Calculated properties

r2SCAN meta-GGA run on ZnPtGe in No. 62 finished: volume of the conventional unit cell = 194.5 Å³, number of formula units Z = 4
r2SCAN meta-GGA run on Al3IrLa2 in No. 194 finished: volume of the conventional unit cell (12 atoms) = 254.3 Å³
r2SCAN meta-GGA run on MoCaF6 in No. 225 finished: volume of the conventional unit cell = 595.5 Å³, number of atoms in the cell = 32
DFT (PBEsol) run on Al5NAs3Sb in Cm finished: volume of the conventional unit cell = 437.3 Å³, number of atoms in the cell = 20